Calculated properties

Task: estimate the PBEsol+DMFT result for ordered Mn2Ga0.5In0.5 (Cmmm).
Answer: electronic heat capacity coefficient γ 14.832 mJ/(mol K²)

Task: estimate the PBEsol+DMFT result for the (001) surface of Ti6MoCo5 (Immm) (6.3 Å film).
Answer: electronic heat capacity coefficient γ 23.81 mJ/(mol K²)

Task: estimate the r2SCAN+rVV10 result for amorphous Ta50Ti35Pb15 oxide (remark: a learned potential made the glass).
Answer: vibrational entropy at 300 K 2.51 k_B per atom and zero-point energy 69.7 meV/atom

Q: What does GGA-PBEsol give for YSc3Pt4Sb4 (P-43m)?
A: The mean linear thermal expansion coefficient at 300 K is 8.878 10⁻⁶/K, the mean Grüneisen parameter at 300 K is 1.769, the heat capacity at constant pressure at 300 K is 288.5 J/(mol K), the entropy at 298.15 K is 425.8 J/(mol K) and the birefringence (extraordinary less ordinary index) is 0.000.

Q: What does r²SCAN give for Mg6IrAu5 (Cmmm)?
A: The energy above hull is 20 meV/atom, the cohesive energy is 3.43 eV/atom, the states at Fermi level is 0.31 per eV per atom, the unenhanced Sommerfeld coefficient is 8.9 mJ/(mol K²), the density is 10.79 g/cm³ and the formation energy with spin-orbit coupling is -0.557 eV/atom.

Q: What does r²SCAN give for Ta5MnRu4 (P4/mmm)?
A: The energy above hull is 69 meV/atom, the cohesive energy is 7.13 eV/atom, the states at Fermi level is 0.76 per eV per atom, the unenhanced Sommerfeld coefficient is 18.0 mJ/(mol K²), the density is 14.67 g/cm³ and the formation energy with spin-orbit coupling is -0.324 eV/atom.

Task: estimate the r2SCAN+rVV10 result for Ag5Sb45Se50 glass (at.%) (remark: a learned potential made the glass).
Answer: vibrational entropy at 300 K 5.53 k_B per atom and zero-point energy 20.9 meV/atom

Task: estimate the r²SCAN result for Hf2Zr3TaN6 (C2/m).
Answer: energy above hull 92 meV/atom, cohesive energy 7.31 eV/atom, states at Fermi level 0.36 per eV per atom, unenhanced Sommerfeld coefficient 10.1 mJ/(mol K²), density 10.65 g/cm³ and formation energy with spin-orbit coupling -1.769 eV/atom

Task: estimate the r²SCAN result for CaAg2InF8 (P2/m).
Answer: energy above hull 42 meV/atom, cohesive energy 3.93 eV/atom, states at Fermi level 0.25 per eV per atom, unenhanced Sommerfeld coefficient 7.1 mJ/(mol K²) and density 5.43 g/cm³

Task: estimate the r²SCAN result for Pb2(SeO4)F2 (C2/c).
Answer: isochoric heat capacity (50 K) 65.7 J/(mol K), isochoric heat capacity (100 K) 115.2 J/(mol K), isochoric heat capacity (200 K) 162.0 J/(mol K), isochoric heat capacity (298 K) 184.5 J/(mol K), isochoric heat capacity (600 K) 210.6 J/(mol K) and isochoric heat capacity (1000 K) 218.7 J/(mol K)

Task: estimate the r2SCAN, harmonic, at constant volume result for Ba2NbO4 (P4/mmm).
Answer: harmonic heat capacity at 298 K by r2SCAN 147.7 J/(mol K)

Task: estimate the r²SCAN result for Sc3AlO6 (Cmc2_1).
Answer: vibrational entropy (50 K) 4 J/(mol K), vibrational entropy (100 K) 25 J/(mol K), vibrational entropy (200 K) 90 J/(mol K), vibrational entropy (298 K) 153 J/(mol K), vibrational entropy (600 K) 299 J/(mol K) and vibrational entropy (1000 K) 419 J/(mol K)